r2SCAN+rVV10 predicts that BaPdThTe3 (space group Cmcm, #63) has a mean Bader charge on barium atoms of 1.39 e, a mean Bader charge on palladium atoms of -0.41 e, a mean Bader charge on thorium atoms of 2.00 e and a mean Bader charge on tellurium atoms of -0.99 e. r2SCAN+rVV10 with HSE06 band edges predicts that As_Ga in chalcopyrite Ga2SbAs has an E_ZPL (electron capture, initial charge +1) of 0.59 eV, a d_FC (electron capture, initial charge state +1) of 0.14 eV, an avg. phonon energy (e⁻ capture at q = +1) of 20 meV, a S (Huang–Rhys, lower bound) for e⁻ capture at q = +1 of 6.7, a classical nonradiative multiphonon (NMP) barrier for electron capture in charge state +1 of 0.38 eV and a PL peak position for radiative electron capture by the +1 charge state of 0.45 eV. HSE06 with spin–orbit coupling gives the AlAs1−xPx (x = 0.25)/AlxGa1−xAs (x = 0.4375) heterojunction, (001) orientation, at the in-plane lattice constant of Al0.4375Ga0.5625As a CBO (second layer − the first layer) of 0.385 eV, a VBO (first layer − the second layer) of -0.406 eV, a calculated bandgap of the first layer of 1.931 eV and a calculated bandgap of the second layer of 1.910 eV. r2SCAN gives Cu2IrO6 (space group Pnnm, #58) a calculated energy gap including spin-orbit interaction of 0.00 eV. r2SCAN+D3(BJ) predicts that scandium oxyiodide (space group C2/m, #12) (biaxial ε_∥ = -2%, (100) plane) has a volume per atom of 21.6 Å³/atom. r2SCAN with spin–orbit coupling gives electrons in dizinc titanate (space group Fd-3m, #227) a (PF/τ)_max (300 K) of 33 ×10¹⁰ W/(m K² s), a (PF/τ)_max (600 K) of 38 ×10¹⁰ W/(m K² s) and a (PF/τ)_max (900 K) of 37 ×10¹⁰ W/(m K² s). HSE06 predicts that FeVTe3 (space group P2_1/m, #11) has a calculated electronic band gap of 0.00 eV. r2SCAN gives Sc2Co2Sn2C (space group C2/m, #12) an unscreened plasma frequency of 2.86 eV, an RMS Fermi velocity of 2.92 ×10⁵ m/s, a ρ_0λ product of 19.0 ×10⁻¹⁶ Ω m², a smallest principal plasma frequency of 1.99 eV, an ω_p,max of 3.29 eV and a ρ × λ (best axis) of 14.7 ×10⁻¹⁶ Ω m². r2SCAN+U+rVV10 predicts that MnTiF6·6H2O (space group R-3, #148) has a magnetic ordering (Curie) temperature of 0.41 K, a molecular-field ordering temperature of 0.57 K, a Θ_CW of 0.57 K, a magnon energy bandwidth of 0.12 meV, a quadratic spin-wave dispersion coefficient of 0.40 meV Å² and a magnetic exchange stiffness (A_ex) of 0.00 pJ/m. r2SCAN with spin–orbit coupling gives Ca2N2F (space group C2/c, #15) (remark: The undoped crystal's own electrons and holes change the coefficient by 10 μV/K or more up to 10²¹ per cm³ at 300 K, up to 10²¹ at 600 K and up to 10²¹ at 900 K, and the second set's often at heavier doping and lower temperature too. Those values, of which some even have their sign reversed, hang on the overlap, and on giving electrons and holes the same relaxation time. r2SCAN can close a real gap. HSE06 gives these bands no gap) an intrinsic σ/τ along the most conductive axis at 300 K of 270 ×10¹⁸ per Ω m s, an intrinsic σ/τ along the most conductive axis at 600 K of 270 ×10¹⁸ per Ω m s, an intrinsic σ/τ along the most conductive axis at 900 K of 260 ×10¹⁸ per Ω m s, an undoped conductivity-to-relaxation-time ratio in the second most conductive principal direction at 300 K of 120 ×10¹⁸ per Ω m s, an undoped conductivity-to-relaxation-time ratio in the second most conductive principal direction at 600 K of 120 ×10¹⁸ per Ω m s and an undoped conductivity-to-relaxation-time ratio in the second most conductive principal direction at 900 K of 120 ×10¹⁸ per Ω m s. r2SCAN with HSE06 band edges predicts that Mg on In's site in Ba2InNbO6 (space group Fm-3m) (in the growth that favours it most) has a formation energy at the VBM for charge state +2 of -0.47 eV. r2SCAN gives Hf2ZrInB (space group P4/mmm, #123) (remark: metallic, and in good metals electrons carry most of the heat) a Pugh ratio (K/G) of 1.39, a longitudinal speed of sound of 5.07 km s⁻¹, a transverse elastic wave velocity v_t of 3.07 km s⁻¹, an average speed of sound of 3.39 km s⁻¹, a Θ_D of 375 K and a glass limit of κ_lat of 0.86 W/m·K. r2SCAN predicts that Ca3Ag2Sn4 (space group C2/m, #12) has a principal component of the electric field gradient at the silver site of 0.75 ×10²¹ V/m² and an asymmetry parameter of the electric field gradient at Ag of 0.31. HSE06 gives Ag3ZnF7 (space group Cm, #8) a calculated electronic band gap of 1.59 eV. r2SCAN+rVV10 predicts that MgAlPO (space group Pnma) has a net magnetization of 0.00 μB/atom. HSE06 predicts that Ga on Zr's site next to Mg on Zr's site in monoclinic ZrO2 (space group P21/c) (remark: the host may rearrange around Ga_Zr–Mg_Zr(0)) has an association energy (neutral defects, isolated defects minus complex) of 1.04 eV. r2SCAN gives TiCrAlC (space group P-3m1) a calculated electronic band gap of 0.00 eV. r2SCAN gives Ba2Zn2AsPO (space group Cm, #8) a 1D u_rms(Ba) at 298 K of 0.102 Å, a 1D u_rms(Zn) at 298 K of 0.099 Å, a 1D u_rms(As) at 298 K of 0.090 Å, a 1D u_rms(P) at 298 K of 0.092 Å and a 1D u_rms(O) at 298 K of 0.106 Å. r2SCAN+rVV10 with HSE06 band edges predicts that the CaAgAs(10-10)/GaSb(111)A interface has a VBO (film − the substrate) of 0.255 eV. r2SCAN gives Nb6InBi (space group Pm-3, #200) a J_s of 0.049 T and a spin polarization ratio at the Fermi level of -9 %. HSE06 with spin–orbit coupling predicts that holes in Ca2Nb2O7 (space group C2/m) has a thermopower at 900 K for a doping level of 1e+18 cm⁻³ of 882 μV/K, a thermopower at 900 K for a doping level of 1e+19 cm⁻³ of 683 μV/K, a thermopower at 900 K for a doping level of 1e+20 cm⁻³ of 485 μV/K and a thermopower at 900 K for a doping level of 1e+21 cm⁻³ of 289 μV/K. r2SCAN+rVV10 with HSE06 band edges gives the MgBr2(0001)/CdBr2(0001) [4H polytype] interface a VBO (film − the substrate) of -0.170 eV and a CBO (film − the substrate) of 1.40 eV. r2SCAN+rVV10 predicts that Cs6HF5 (space group C2/m, #12) has a hull distance of 4 meV atom⁻¹, an E_coh of 3.43 eV atom⁻¹ and a density of 4.60 g/cc. r2SCAN predicts that Ti4Au2Ga5 (space group P2/m) has an unscreened plasma frequency of 2.61 eV, an RMS Fermi velocity of 3.18 ×10⁵ m/s, a ρ_0λ product of 25.3 ×10⁻¹⁶ Ω m², a smallest principal plasma frequency of 1.57 eV, an ω_p,max of 3.77 eV and a ρ × λ (best axis) of 12.9 ×10⁻¹⁶ Ω m². r2SCAN with HSE06 band edges predicts that Pd_Ca in Ca2PdO4 (space group Pbam, #55) (chemical potential limit: equilibrium with host decomposition phases) (remark: further charges may be stable) has a formation energy at the VBM for charge state +2 of -0.95 eV, a formation energy at the VBM for charge state +1 of -0.65 eV and a formation energy at the VBM for charge state 0 of 0.72 eV. HSE06 with spin–orbit coupling predicts that electrons in CdZn4Se5 (space group I-4m2) has a thermopower at 600 K for a doping level of 1e+18 cm⁻³ of -326 μV/K, a thermopower at 600 K for a doping level of 1e+19 cm⁻³ of -147 μV/K and a thermopower at 600 K for a doping level of 1e+20 cm⁻³ of -43 μV/K. r2SCAN+rVV10 gives a-Hf0.65Si0.22Y0.13Ox (remark: a learned potential made the glass) a density of 7.34 g/cc. r2SCAN gives the (100) CsYMo2O8 surface (space group P2/c, #13) (terminated by half a layer of Cs over O) a shift of the outer Cs atoms toward the vacuum, relative to the slab midplane of -0.42 Å. r2SCAN gives Ba7Sn(BO3)6 (space group R-3, #148) an average QTAIM atomic volume of Ba of 24.1 Å^3, an average QTAIM atomic volume of Sn of 10.1 Å^3, an average QTAIM atomic volume of B of 1.7 Å^3 and an average QTAIM atomic volume of O of 16.0 Å^3. r2SCAN with spin–orbit coupling predicts that Ti2VIr (space group Fm-3m) has an orbital moment of Ti for a-axis magnetisation of -0.009 μ_B and an orbital moment of V for a-axis magnetisation of 0.002 μ_B. MACE-MPA-0 (machine-learned potential) gives SnGe3C6 (space group I-4m2, #119) a lowest optical-branch frequency at the BZ center (negative for an imaginary mode) of -105.2 cm-1. r2SCAN+rVV10 predicts that GeOF2 (space group Pnna, #52) has an elastic modulus c44 of 8.3 GPa, an elastic modulus c55 of 11.2 GPa and an elastic modulus c66 of 9.4 GPa.